Calculated properties

rhombohedral KLaS2 (space group #166), P_S defect by r2SCAN+rVV10 with HSE06 band edges => acceptor ionization energy (−1/0) 1.75 eV, transition level ε(−1/0) measured down from the CBM 1.74 eV
orthorhombic V5Si(010) (space group #65), 12.2 Å film by HSE12s => electronic DOS in a window of about ±0.2 eV centered on the Fermi energy 0.628 states/eV per atom
CuZn4Ga (space group I4/mcm) by r2SCAN => Im ε_inter at ħω = 0.5 eV 104, Im ε_inter at ħω = 0.75 eV 89, Im ε_inter at ħω = 1 eV 47, Im ε_inter at ħω = 1.25 eV 41, Im ε_inter at ħω = 1.5 eV 37, Im ε_inter at ħω = 2 eV 28
rhombohedral HgHfCl6 (space group #148) by LDA => electron band mass 0.76 mₑ
rhombohedral K4BeP2 (space group #166), V_K defect, site 6c at 0 0 0.21 by r2SCAN+rVV10 with HSE06 band edges (remark: further charges may be stable) => no. of unpaired electrons for defect charge 0 1, no. of unpaired electrons for defect charge -1 0.00
rhombohedral PdPbF6 (space group #148) by G0W0+BSE => lowest bright exciton energy 4.557 eV, refractive index at λ = 589 nm from the Bethe–Salpeter equation 1.843
tetragonal Ni4FeAl5 (space group #123) by r2SCAN => reflectance (589 nm) 44.72 %, index of refraction at 589 nm 2.076, optical constant k at λ = 589 nm 2.358, index of refraction at 193 nm 2.009, optical constant k at λ = 193 nm 2.351
monoclinic CuNb3O8 (space group #14) by r2SCAN => static ε_r 41.0
ordered Hf0.5Zr0.5O2 (space group #7), F_O–Y_Zr, an ordered alloy by r2SCAN => lowest calculated energy vs. the NN pair (charge 0, separation 3.53 Å) 0.25 eV, lowest calculated energy vs. the NN pair (charge 0, separation 3.69 Å) 0.24 eV, lowest calculated energy vs. the NN pair (charge 0, separation 4.5 Å) 0.23 eV, lowest calculated energy vs. the NN pair (charge 0, separation 4.75 Å) 0.27 eV, lowest calculated energy vs. the NN pair (charge 0, separation 4.79 Å) 0.25 eV, lowest calculated energy vs. the NN pair (charge 0, separation 4.82 Å) 0.23 eV
orthorhombic Li4NiN2 (space group #71) by PET-OMat-S (machine-learned potential) (remark: not the ground state) => volume 12.2 A^3/atom
tetragonal LaCoSb2(101) (space group #129), 8.0 Å film by HSE06 => magnetization M 0.48 μ_B/atom
rhombohedral Ce6IrO12 (space group #148) by PBEsol => formation energy -3.10 eV per atom